Compound, Space group, System, Functional, Remark, Result
monoclinic Sc3YO6, P21/m, Mg-for-Y substitution, r2SCAN with HSE06 band edges, -, "E_ZPL (electron capture, initial charge 0) 3.52 eV; lattice relaxation energy for electron capture by the 0 charge state 1.19 eV; mean energy of the phonons coupled to electron capture by a center of charge 0 50 meV; lower bound on the Huang–Rhys factor S for electron capture in charge state 0 23.8; classical activation energy for non-radiative electron capture by a centre of charge 0 1.15 eV; luminescence peak if a centre of charge 0 captures an electron radiatively 2.33 eV"
tetragonal ZrO2, P42/nmc, O self-interstitial, r2SCAN with HSE06 band edges, -, "E_ZPL (electron capture, initial charge 0) 2.97 eV; lattice relaxation energy for electron capture by the 0 charge state 2.90 eV; mean energy of the phonons coupled to electron capture by a center of charge 0 74 meV; lower bound on the Huang–Rhys factor S for electron capture in charge state 0 39.2; classical activation energy for non-radiative electron capture by a centre of charge 0 0.00 eV"
monoclinic Al2Ag2TeSe3, C2, "F-for-Se substitution, 4c lattice site at (0.25, 0.27, 0.71) in reduced coordinates", r2SCAN+rVV10 with HSE06 band edges, -, "E_ZPL (electron capture, initial charge 0) 1.22 eV; lattice relaxation energy for electron capture by the 0 charge state 0.88 eV; mean energy of the phonons coupled to electron capture by a center of charge 0 21 meV; classical activation energy for non-radiative electron capture by a centre of charge 0 0.03 eV"
tetragonal NaS2, I-42d, "F-for-S substitution, reduced coordinates (0.03, 0.25, 0.3), position 16e", r2SCAN with HSE06 band edges, further charges may be stable, "E_ZPL (electron capture, initial charge 0) 1.44 eV; lattice relaxation energy for electron capture by the 0 charge state 0.47 eV; mean energy of the phonons coupled to electron capture by a center of charge 0 42 meV; lower bound on the Huang–Rhys factor S for electron capture in charge state 0 11.3; classical activation energy for non-radiative electron capture by a centre of charge 0 0.50 eV; luminescence peak if a centre of charge 0 captures an electron radiatively 0.97 eV"
triclinic Ca3Na2Si6O16, P-1, "Ca vacancy, Wyckoff position 2i (0.47, 0.62, 0.62)", r2SCAN with HSE06 band edges, -, "E_ZPL (electron capture, initial charge -1) 3.54 eV; lattice relaxation energy for electron capture by the -1 charge state 1.40 eV; mean energy of the phonons coupled to electron capture by a center of charge -1 87 meV; lower bound on the Huang–Rhys factor S for electron capture in charge state -1 16.2; classical activation energy for non-radiative electron capture by a centre of charge -1 0.82 eV; luminescence peak if a centre of charge -1 captures an electron radiatively 2.14 eV"
orthorhombic Sc2TeSe2, Immm, Mn-for-Sc substitution, r2SCAN+rVV10 with HSE06 band edges, -, "E_ZPL (electron capture, initial charge 0) 1.11 eV; lattice relaxation energy for electron capture by the 0 charge state 0.31 eV; mean energy of the phonons coupled to electron capture by a center of charge 0 20 meV; luminescence peak if a centre of charge 0 captures an electron radiatively 0.80 eV"
hexagonal Mo3Mg2O8, P63mc, Mo vacancy, r2SCAN with HSE06 band edges, -, "ZPL for capture of a valence-band hole (initial charge state -1) 1.72 eV; relaxation energy for hole capture in charge state -1 0.60 eV; average phonon energy for hole capture in charge state -1 56 meV; lower bound on the Huang–Rhys factor S for hole capture in charge state -1 10.7; ΔEb (classical, nonradiative hole capture, q = -1) 0.53 eV; luminescence peak if a centre of charge -1 captures a hole radiatively 1.12 eV"
monoclinic Bi2CaO4, C2/c, "Cl-for-O substitution, 8f (0.1, 0.06, 0.28)", r2SCAN with HSE06 band edges, -, "ZPL for capture of a valence-band hole (initial charge state -1) 2.86 eV; relaxation energy for hole capture in charge state -1 0.97 eV; average phonon energy for hole capture in charge state -1 30 meV; ΔEb (classical, nonradiative hole capture, q = -1) 0.93 eV; luminescence peak if a centre of charge -1 captures a hole radiatively 1.90 eV; luminescence band width at 300 K for capture of a hole by the defect with charge -1 0.55 eV"